Calculated properties

At the DFT (PBEsol) level, MoNbN2 in Pmm2 shows a volume of the unit cell (4 atoms) of 41.04 Å³ and a volume per atom of 10.26 Å³.
At the r2SCAN+rVV10 level, Nd4AsTe3 in C2/m shows a volume of the unit cell (Z = 2) of 489.4 Å³ and a volume per atom of 30.59 Å³.
At the DFT (PBE) level, Ruddlesden-Popper Ba2PbO4 in I4/mmm shows a unit cell volume of 264.2 Å³ and a number of atoms in the cell of 14.
According to MACE-MPA-0+D3(BJ) (machine-learned potential), AlGaLi2O4 in Pc has a volume of the unit cell of 169.1 Å³, a number of atoms in the cell of 16 and a volume per atom of 10.57 Å³.
At the PBEsol+D3 level, CuSrTeF in P4/nmm shows a cell volume (8 atoms) of 156.5 Å³.
At the rigid-ion Morse (force field) level, MgZn5O6 in R3 shows a unit cell volume (hexagonal axes, 36 atoms) of 421.2 Å³ and a volume per atom of 11.70 Å³.
According to LAK, SrNbOsGa in F-43m has a unit-cell volume (16 atoms) of 305.2 Å³.
According to r2SCAN+D3(BJ), Mo3Se4Te2 in P-6m2 has a unit cell volume of 204.1 Å³ and a number of formula units Z of 1.
At the r2SCAN+U+rVV10 level, Ba16SrV7I48 in P-1 shows a cell volume of 2872 Å³ and a number of atoms in the cell of 72.
According to DFT (r2SCAN), Ni3AgSb2Bi in Cm has a conventional cell volume (Z = 2) of 254.9 Å³ and a volume per atom of 18.21 Å³.
According to DFT (PBEsol), AlSr3As3 in Cmce has a volume of the conventional unit cell of 1567 Å³, a number of atoms in the cell of 56 and a volume per atom of 27.99 Å³.
According to MACE-MPA-0 (machine-learned potential), NiTaF6 in I4/mmm has a cell volume V (16 atoms) of 253.6 Å³.
At the DFT (PBEsol) level, ordered Cd0.5Zn0.5Se in P-4m2 shows a cell volume V (4 atoms) of 100.6 Å³.
At the DFT (PBEsol) level, InGa4Sb5 in Imm2 shows a unit cell volume of 594.0 Å³, a number of formula units Z of 2 and a volume per atom of 29.70 Å³.
According to HSE06+D3, ZrTiS6 in Pm has a unit-cell volume (8 atoms) of 148.7 Å³.
According to DFT (r2SCAN), SnPt2SrGe in P4/nmm has a cell volume V of 212.4 Å³ and a number of atoms in the cell of 10.
At the GFN1-xTB (tight binding) level, ordered In0.5Ga0.5N in Cm shows a cell volume of 238.8 Å³ and a number of atoms in the cell of 16.
At the optPBE-vdW level, BiAgCa2S4 in P2/m shows a conventional cell volume (8 atoms) of 187.3 Å³.
At the PET-OMat-S (machine-learned potential) level, Bi2PtPdO8 in P2/m shows a volume of the unit cell (Z = 1) of 160.4 Å³.
According to DFT (PBEsol), Hg2CdS3 in I-4m2 has a unit cell volume (Z = 2) of 303.4 Å³ and a volume per atom of 25.28 Å³.
At the DFT (r2SCAN) level, L12 AgCu3 in Pm-3m shows a unit cell volume (Z = 1) of 51.95 Å³.
According to r2SCAN+rVV10, sulvanite-type NbCu3Te4 has a cell volume of 205.9 Å³ and a number of atoms in the cell of 8.
At the DFT (PBEsol) level, ordered Zn0.5Cd0.5As2 in P2/m shows a cell volume of 119.5 Å³ and a number of atoms in the cell of 6.
According to r2SCAN+rVV10, HgGeS in P2_1/m has a volume of the unit cell of 145.6 Å³, a number of formula units Z of 2 and a volume per atom of 24.26 Å³.